DFT results

r²SCAN gives Ba3Cu3Sc4O12 (I4/mcm) a frequency-pressure slope of the highest phonon mode of 7.6 cm-1/GPa, a Grüneisen parameter of the highest-frequency mode of 1.47, a lowest mode Grüneisen constant from 50 cm-1 upwards of -0.2 and a bulk modulus B of 134 GPa.
r2SCAN+U+rVV10 gives VNCl4 (No. 2) a single-crystal elastic constant C24 of -0.5 GPa, a single-crystal elastic constant C25 of -2.4 GPa, a single-crystal elastic constant C26 of 7.1 GPa, a single-crystal elastic constant C34 of 1.0 GPa, a single-crystal elastic constant C35 of -1.2 GPa and a single-crystal elastic constant C36 of -0.6 GPa.
r2SCAN+U gives MgTiVO4 (No. 91) a calculated min. direct gap of 1.10 eV.
r²SCAN predicts that a CaIr2P2(0001) slab (No. 154) (half a plane of CaIr termination above P, from the bulk band edges) has a surface electron affinity of 4.0 eV.
r²SCAN predicts that YRhSi3 (No. 65) has an average interband ε₂ between 800 and 2500 nm of 26.
HSE06 predicts that the Rh 3d5/2 core level of RhIn3 (P42/mnm) has a core-electron binding energy (CEBE) measured from the Fermi level of 305.43 eV.
r2SCAN+rVV10 gives a C2H5KN3O3PS2(010) slab (No. 2) (H termination above HO, from the bulk band edges) a surface ionization potential of 5.7 eV.
r²SCAN predicts that Y8RuIn2 (C2/m) has a net magnetic moment μ of 0.0 μB/atom.